First-principles data

Zn$_5$Se$_4$S (R3m, rhombohedral); r²SCAN with spin–orbit coupling; thermopower of the undoped material at 900 K assuming DOS-proportional scattering -997 μV K⁻¹